DFT results

Li3EuAl8 [Cmmm]
functional: PBE+U
unit-cell volume (24 atoms): 473.0 Å³
volume per atom: 19.71 Å³

MgPdIn4 [I4/mcm]
functional: r2SCAN meta-GGA
unit cell volume: 533.8 Å³
number of atoms in the cell: 24

RbLiBi2O6 [R3]
functional: r2SCAN meta-GGA
conventional cell volume (hexagonal axes): 545.4 Å³
number of formula units Z: 3
volume per atom: 18.18 Å³

Be4TeSe3 [P3m1]
functional: r2SCAN+rVV10
unit cell volume: 294.2 Å³
number of formula units Z: 2
volume per atom: 18.39 Å³

RbNaSmNbO5 [P4/nmm]
functional: r2SCAN meta-GGA
unit cell volume (18 atoms): 271.3 Å³
volume per atom: 15.07 Å³

Sc2GaAlO6 [Cm]
functional: SevenNet-0 (machine-learned potential)
unit cell volume: 225.7 Å³
number of atoms in the cell: 20

Pb2MgS2Se [P-3m1]
functional: rev-vdW-DF2
volume of the unit cell (Z = 1): 150.2 Å³

V3AsSe3 [P6_3/m]
functional: r2SCAN meta-GGA
cell volume: 287.1 Å³
number of formula units Z: 2

Zn4SeS3 [R3m]
functional: r2SCAN meta-GGA
unit cell volume (hexagonal axes, 24 atoms): 487.9 Å³

KIn2Cu3P2 [R-3m]
functional: DFT (PBEsol)
volume of the conventional unit cell (hexagonal axes): 463.4 Å³
number of atoms in the cell: 24
volume per atom: 19.31 Å³

PdZnAl6 [Pmmm]
functional: PET-MAD-S 1.6 (machine-learned potential)
unit cell volume (8 atoms): 121.6 Å³
volume per atom: 15.20 Å³

L12 AuCu3 [Pm-3m]
functional: revPBE
cell volume V (Z = 1): 55.23 Å³